DFT results

r2SCAN meta-GGA run on cubic Laves phase LuAl2 in #227 finished: conventional cell volume = 456.8 Å³, number of atoms in the cell = 24, volume per atom = 19.03 Å³